When orthorhombic FrSbTe3Zn [#63] is calculated with r²SCAN+rVV10, the real dielectric function ε1(633 nm) is 12 and the imaginary part of the dielectric constant at a wavelength of 633 nm is 4.4.